DFT results

When Hf2Ga2N (P-1) is calculated with r2SCAN, the total magnetic moment per formula unit is 0.00 μB.

When TlYCo₂Cl₈ (#148) is calculated with r²SCAN+U+rVV10, the net moment m per formula unit is 0.00 μ_B.

We ran r²SCAN+rVV10 on CdBeSe2 (I-42d) and found that its magnetic moment is 0.00 μB per formula unit.

We ran r2SCAN on Ti₅Nb₅Ge₆ (#38) and found that its magnetic moment per formula unit is 0.00 μB.

We ran r²SCAN+U on Na₂NpMoO₆ (#14) and found that its M_tot is 3.0 μB per formula unit.

We ran r2SCAN on MnAl₄ (#63) and found that its net moment is 0.00 μB/formula unit.

When SrSeO4 (Ia-3d) is calculated with PBEsol, the M_tot is 0.00 μB per formula unit.

When CsLaS₂ (#166) is calculated with r2SCAN, the net moment m per formula unit is 0.00 μ_B.